DFT results

HSE06 predicts that La on Zr's site in amorphous ZrO2 (mean over sites) (remark: this method missed its lab check; a learned potential made the glass) has a vertical level above valence band (charge 0 to -1) of 2.67 eV and a vertical level below conduction band (charge 0 to -1) of 2.53 eV.